At the r2SCAN meta-GGA level, rock salt yttrium nitride (T/K = 300) shows a cubic forces at classical thermal displacements percent of harmonic of 11, a four phonon percent of heat carrying phonons scattering of 8 and a tunnelling percent of conductivity of 1.
According to r2SCAN+rVV10, Sc2VTe4 (#8) (T/K = 600) has a cubic forces at classical thermal displacements percent of harmonic of 26, a four phonon percent of heat carrying phonons scattering of 9 and a tunnelling percent of conductivity of 6.
According to r2SCAN meta-GGA, Ba3ZnIrO6 (#15) (T/K = 300) has a cubic forces at classical thermal displacements percent of harmonic of 17, a four phonon percent of heat carrying phonons scattering of 15 and a tunnelling percent of conductivity of 16.
According to r2SCAN+U, NiMnF6 (#148) (T/K = 600) has a cubic forces at classical thermal displacements percent of harmonic of 24, a four phonon percent of heat carrying phonons scattering of 16 and a tunnelling percent of conductivity of 10.
At the r2SCAN meta-GGA level, CdBeSe2 (#8) (T/K = 300) shows a cubic forces at classical thermal displacements percent of harmonic of 20, a four phonon percent of heat carrying phonons scattering of 13 and a tunnelling percent of conductivity of 1.
According to r2SCAN meta-GGA, barium yttrium oxide (#62) (T/K = 300) has a cubic forces at classical thermal displacements percent of harmonic of 15, a four phonon percent of heat carrying phonons scattering of 5 and a tunnelling percent of conductivity of 7.
At the r2SCAN meta-GGA level, BaPr2PdO5 (#127) (T/K = 600) shows a cubic forces at classical thermal displacements percent of harmonic of 22, a four phonon percent of heat carrying phonons scattering of 23 and a tunnelling percent of conductivity of 34.
At the r2SCAN meta-GGA level, baryte (barium sulfate) (T/K = 300) shows a cubic forces at classical thermal displacements percent of harmonic of 13.
At the r2SCAN+rVV10 level, hafnium diselenide (#166) (T/K = 600) shows a cubic forces at classical thermal displacements percent of harmonic of 25, a four phonon percent of heat carrying phonons scattering of 12 and a tunnelling percent of conductivity of 2.
According to r2SCAN+rVV10, Ag2ZnSnTe3S (Cm) (at 300 K) has a cubic forces at classical thermal displacements percent of harmonic of 24, a four phonon percent of heat carrying phonons scattering of 28 and a tunnelling percent of conductivity of 10.
At the r2SCAN meta-GGA level, magnesium sesquicarbide (#12) (T/K = 600) shows a cubic forces at classical thermal displacements percent of harmonic of 23, a four phonon percent of heat carrying phonons scattering of 18 and a tunnelling percent of conductivity of 8.
According to r2SCAN+rVV10, BeCdSn2As4 (I-42m) (at 300 K) has a cubic forces at classical thermal displacements percent of harmonic of 18, a four phonon percent of heat carrying phonons scattering of 13 and a tunnelling percent of conductivity of 1.
According to r2SCAN+U, NbV3O8 (#8) (T/K = 300) has a cubic forces at classical thermal displacements percent of harmonic of 16, a four phonon percent of heat carrying phonons scattering of 7 and a tunnelling percent of conductivity of 6.
At the r2SCAN meta-GGA level, lithium aluminum nitride (#206) (T/K = 600) shows a cubic forces at classical thermal displacements percent of harmonic of 22, a four phonon percent of heat carrying phonons scattering of 7 and a tunnelling percent of conductivity of 30.
According to r2SCAN meta-GGA, NaTiO(PO4) (#14) (T/K = 300) has a cubic forces at classical thermal displacements percent of harmonic of 14, a four phonon percent of heat carrying phonons scattering of 14 and a tunnelling percent of conductivity of 28.
At the r2SCAN meta-GGA level, Sr2RhRuO6 (#148) (T/K = 300) shows a cubic forces at classical thermal displacements percent of harmonic of 18, a four phonon percent of heat carrying phonons scattering of 24 and a tunnelling percent of conductivity of 23.